DFT results

Formula	Space group	Method	Result
NaLa(CO3)2	Pmc21	r²SCAN	largest shear thickness coupling k2 0.5 %; largest clamped film e31f 0.21 C/m²; largest harvesting figure 0.66 GPa
Fe₄Mo₃O₁₄	I4̄2m	r²SCANh	formation energy -1.89 eV per atom